Simulation summary

Within r2SCAN meta-GGA, orthorhombic Na<sub>3</sub>Y(CO<sub>3</sub>)<sub>3</sub> (space group No. 40) is found to have an elastic tensor component C<sub>44</sub> of 32.8 GPa, an elastic tensor component C<sub>55</sub> of 30.0 GPa and an elastic tensor component C<sub>66</sub> of 30.6 GPa.
Within r2SCAN meta-GGA, tetragonal Zr<sub>2</sub>Co (space group No. 140) is found to have an elastic tensor component C<sub>11</sub> of 154 GPa, an elastic tensor component C<sub>12</sub> of 138 GPa, an elastic tensor component C<sub>13</sub> of 59.6 GPa, an elastic tensor component C<sub>33</sub> of 164 GPa, an elastic tensor component C<sub>44</sub> of 33.1 GPa and an elastic tensor component C<sub>66</sub> of 35.3 GPa.
Within r2SCAN meta-GGA, Y4SiPS2 (space group P2/m) is found to have an elastic tensor component C<sub>11</sub> of 154 GPa, an elastic tensor component C<sub>12</sub> of 42.4 GPa, an elastic tensor component C<sub>13</sub> of 52.3 GPa, an elastic tensor component C<sub>22</sub> of 157 GPa, an elastic tensor component C<sub>23</sub> of 54.9 GPa and an elastic tensor component C<sub>33</sub> of 147 GPa.
tetragonal Zr<sub>2</sub>NbRu<sub>5</sub>Si<sub>2</sub> (space group No. 127) was studied in r2SCAN meta-GGA, where its elastic tensor component C<sub>11</sub> equals 352 GPa, its elastic tensor component C<sub>12</sub> equals 148 GPa, its elastic tensor component C<sub>13</sub> equals 196 GPa, its elastic tensor component C<sub>33</sub> equals 288 GPa, its elastic tensor component C<sub>44</sub> equals 119 GPa and its elastic tensor component C<sub>66</sub> equals 137 GPa.
Within r²SCAN+U, monoclinic MgVSi<sub>2</sub>O<sub>6</sub> (space group No. 15) is found to have an elastic tensor component C<sub>11</sub> of 213 GPa, an elastic tensor component C<sub>12</sub> of 104 GPa, an elastic tensor component C<sub>13</sub> of 88.8 GPa, an elastic tensor component C<sub>22</sub> of 171 GPa, an elastic tensor component C<sub>23</sub> of 71.4 GPa and an elastic tensor component C<sub>33</sub> of 224 GPa.
Within r2SCAN meta-GGA, monoclinic Pd<sub>8</sub>Pt<sub>2</sub>Te (space group No. 12) is found to have an elastic tensor component C<sub>44</sub> of 67.1 GPa, an elastic tensor component C<sub>55</sub> of 26.1 GPa, an elastic tensor component C<sub>66</sub> of 53.3 GPa, an elastic tensor component C<sub>15</sub> of -17.7 GPa, an elastic tensor component C<sub>25</sub> of -7.6 GPa and an elastic tensor component C<sub>35</sub> of 18.0 GPa.
MnInF3 (space group Pm-3m) was studied in r²SCAN+U, where its elastic tensor component C<sub>11</sub> equals 120 GPa, its elastic tensor component C<sub>12</sub> equals 50.4 GPa and its elastic tensor component C<sub>44</sub> equals 21.9 GPa.
tetragonal Sc<sub>2</sub>MgInN (space group No. 123) was studied in r2SCAN meta-GGA, where its elastic tensor component C<sub>11</sub> equals 217 GPa, its elastic tensor component C<sub>12</sub> equals 52.3 GPa, its elastic tensor component C<sub>13</sub> equals 58.3 GPa, its elastic tensor component C<sub>33</sub> equals 161 GPa, its elastic tensor component C<sub>44</sub> equals 95.0 GPa and its elastic tensor component C<sub>66</sub> equals 90.9 GPa.
Within r²SCAN+rVV10, triclinic C<sub>28</sub>H<sub>38</sub>Cl<sub>2</sub>Cu<sub>2</sub>N<sub>2</sub>P<sub>2</sub>PtS<sub>2</sub> (space group No. 2) is found to have an elastic tensor component C<sub>44</sub> of 6.8 GPa, an elastic tensor component C<sub>55</sub> of 4.2 GPa, an elastic tensor component C<sub>66</sub> of 8.5 GPa, an elastic tensor component C<sub>14</sub> of 2.5 GPa, an elastic tensor component C<sub>15</sub> of 0.6 GPa and an elastic tensor component C<sub>16</sub> of 2.7 GPa.
Within r2SCAN meta-GGA, tetragonal Mg<sub>5</sub>NiAu<sub>4</sub> (space group No. 123) is found to have an elastic tensor component C<sub>11</sub> of 112 GPa, an elastic tensor component C<sub>12</sub> of 80.8 GPa, an elastic tensor component C<sub>13</sub> of 86.8 GPa, an elastic tensor component C<sub>33</sub> of 110 GPa, an elastic tensor component C<sub>44</sub> of 59.8 GPa and an elastic tensor component C<sub>66</sub> of 61.5 GPa.
orthorhombic La<sub>2</sub>NiZrS<sub>5</sub> (space group No. 36) was studied in r2SCAN meta-GGA, where its elastic tensor component C<sub>11</sub> equals 179 GPa, its elastic tensor component C<sub>12</sub> equals 48.9 GPa, its elastic tensor component C<sub>13</sub> equals 61.7 GPa, its elastic tensor component C<sub>22</sub> equals 128 GPa, its elastic tensor component C<sub>23</sub> equals 65.1 GPa and its elastic tensor component C<sub>33</sub> equals 129 GPa.
monoclinic La<sub>3</sub>CuO<sub>6</sub> (space group No. 10) was studied in r2SCAN meta-GGA, where its elastic tensor component C<sub>44</sub> equals 30.3 GPa, its elastic tensor component C<sub>55</sub> equals 75.4 GPa, its elastic tensor component C<sub>66</sub> equals 47.0 GPa, its elastic tensor component C<sub>15</sub> equals -5.8 GPa, its elastic tensor component C<sub>25</sub> equals -7.9 GPa and its elastic tensor component C<sub>35</sub> equals -26.1 GPa.
monoclinic ordered Mg<sub>0.25</sub>Zn<sub>0.75</sub>WO<sub>4</sub> (space group No. 3) was studied in r2SCAN meta-GGA, where its elastic tensor component C<sub>11</sub> equals 298 GPa, its elastic tensor component C<sub>12</sub> equals 119 GPa, its elastic tensor component C<sub>13</sub> equals 116 GPa, its elastic tensor component C<sub>22</sub> equals 221 GPa, its elastic tensor component C<sub>23</sub> equals 104 GPa and its elastic tensor component C<sub>33</sub> equals 246 GPa.
monoclinic ordered AgIn<sub>0.5</sub>Ga<sub>0.5</sub>TeSe (space group No. 5) was studied in r²SCAN+rVV10 and r²SCAN, where its elastic tensor component C<sub>44</sub> equals 19.2 GPa, its elastic tensor component C<sub>55</sub> equals 9.8 GPa, its elastic tensor component C<sub>66</sub> equals 17.7 GPa, its elastic tensor component C<sub>15</sub> equals 1.5 GPa, its elastic tensor component C<sub>25</sub> equals 1.3 GPa and its elastic tensor component C<sub>35</sub> equals 1.3 GPa.
Within r²SCAN and HSE06, Gd3InO6 (space group Cmc21) is found to have an elastic tensor component C<sub>44</sub> of 44.9 GPa, an elastic tensor component C<sub>55</sub> of 46.1 GPa and an elastic tensor component C<sub>66</sub> of 42.7 GPa.
MgHgS2 (space group Pna21) was studied in r2SCAN meta-GGA, where its elastic tensor component C<sub>11</sub> equals 83.6 GPa, its elastic tensor component C<sub>12</sub> equals 49.1 GPa, its elastic tensor component C<sub>13</sub> equals 42.7 GPa, its elastic tensor component C<sub>22</sub> equals 81.6 GPa, its elastic tensor component C<sub>23</sub> equals 42.3 GPa and its elastic tensor component C<sub>33</sub> equals 95.9 GPa.